At the r2SCAN meta-GGA level, Al4 Ca2 Cu1 Pd3 [P-4m2] shows an absorption cross section per unit volume of a small sphere in water from 400 to 700 nm of 34 μm²/μm³ and an absorption cross section per unit volume of a small sphere in water from 700 to 1350 nm of 2.7 μm²/μm³.
According to r2SCAN meta-GGA, Au2 Ba2 Sn1 [Immm] (remark: metallic, and in good metals electrons carry most of the heat) has a Pugh's ductility index (B/G) of 2.38, a vl of 2.86 km/s, a shear-wave speed cs of 1.48 km/s, a mean acoustic wave velocity of 1.66 km/s, a TD of 158 K and an amorphous limit of the lattice thermal conductivity of 0.33 W/(m·K).